Within MACE-MPA-0+D3(BJ) (machine-learned potential), Sn₂GeSiO₈ (space group Cmmm) is found to have a volume of the conventional unit cell (24 atoms) of 251.4 Å³ and a volume per atom of 10.48 Å³.
Within MACE-MPA-0 (machine-learned potential), Ga3Al2P4N (space group R3m) is found to have a volume of the conventional unit cell (hexagonal axes, Z = 3) of 570.5 Å³.
Within MACE-MPA-0 (machine-learned potential), Al₂AsSb (space group P3m1) is found to have a volume of the conventional unit cell of 105.5 Å³ and a number of formula units Z of 1.
Within r2SCAN+U+rVV10, Fe₂LiBr₆ (space group C2/c) is found to have a cell volume (Z = 4) of 1084 Å³.
Au₇Fe₂Nb (space group P4/mmm) was studied in r2SCAN, where its conventional cell volume equals 334.6 Å³, its number of atoms in the cell equals 20 and its volume per atom equals 16.73 Å³.
TaAsTe (space group Immm) was studied in HSE06, where its cell volume (Z = 4) equals 249.1 Å³.
Within r2SCAN, Co₄TiSi₂ (space group P4₂/mnm) is found to have a unit cell volume (14 atoms) of 168.8 Å³ and a volume per atom of 12.06 Å³.
Within PBEsol, Mo₅Nb₂TaC₈ (space group Pm) is found to have a volume of the conventional unit cell of 169.3 Å³ and a number of formula units Z of 1.
Hg8Sb3O4F15 (space group P-1) was studied in r2SCAN, where its cell volume V equals 573.3 Å³ and its number of formula units Z equals 1.
Al₂CuCo₃ (space group P4mm) was studied in PET-OMat-S (machine-learned potential), where its unit cell volume equals 70.57 Å³, its number of formula units Z equals 1 and its volume per atom equals 11.76 Å³.
BaAl3Sn (space group I4mm) was studied in r2SCAN, where its unit-cell volume equals 254.8 Å³ and its number of formula units Z equals 2.
Within r2SCAN, VNi₃Te₄ (space group P3̄m1) is found to have a unit cell volume of 158.4 Å³, a number of atoms in the cell of 8 and a volume per atom of 19.80 Å³.
Si₅C (space group P3m1) was studied in PBEsol, where its conventional cell volume equals 99.32 Å³ and its number of atoms in the cell equals 6.
Within PBEsol, InLiMg₂Se₄ (space group Cm) is found to have a unit cell volume (16 atoms) of 415.5 Å³ and a volume per atom of 25.97 Å³.
FeGe₂F₆ (space group C2/c) was studied in r2SCAN+U+rVV10, where its conventional cell volume equals 514.1 Å³ and its number of atoms in the cell equals 36.
Within r2SCAN, HoVO4 (space group I41/amd) is found to have a volume of the conventional unit cell (Z = 4) of 314.6 Å³.